| Formula | Theory | Hole barrier from the first layer into the second layer [eV] | Calculated energy gap of the first layer [eV] | Calculated energy gap of the second layer [eV] |
|---|---|---|---|---|
| SrHfO3–BaSnO3 heterointerface, strained to SrHfO3 (001) | a dielectric-dependent hybrid + spin-orbit coupling | 0.070 | 6.437 | 3.259 |
| KNb0.5Sb0.5O3–SrZr0.75Hf0.25O3 heterointerface, strained to PrScO3 (001) | a dielectric-dependent hybrid + spin-orbit coupling | 0.200 | 4.169 | 6.002 |